Simulation summary

La2Pd3PtSn4 (space group P-4m2) was studied in r²SCAN, where its DOS at the Fermi level equals 0.54 per eV per atom. Within HSE06, CsCuCrTe2Se (space group P21/m) is found to have a calculated bandgap of 0.0 eV.